We ran r²SCAN on the (011) surface of Tb2Ni2Zn [Immm] (no spin) and found that its surface energy is 1.29 J/m².
When the Sr-Ca-Bi compound Sr3CaBi2 [Ibam, #72] is calculated with r2SCAN+rVV10, the effective mass of holes in the c direction is 0.62 m_e, the b-axis hole effective mass is 0.64 m_e and the mh* along a is 0.65 m_e.
When Mg2Co3CrS8 [R-3m] is calculated with r²SCAN, the bulk/shear modulus ratio is 2.37, the speed of sound (longitudinal) is 6.51 km s⁻¹, the vt is 3.39 km s⁻¹, the average speed of sound is 3.79 km s⁻¹, the TD is 437 K and the glass limit of κ_lat is 1.1 W m⁻¹ K⁻¹.
We ran r2SCAN+rVV10 on RbAmSe4 (rubidium americium selenide) [P4/nbm, #125] and found that its V/N is 28.4 A^3/atom.